Calculated properties

## Sr-Mg-Zn compound Sr₂MgZn (space group R3m)
DFT-r2SCAN results
unit-cell volume (hexagonal axes): 464.3 Å³
number of atoms in the cell: 12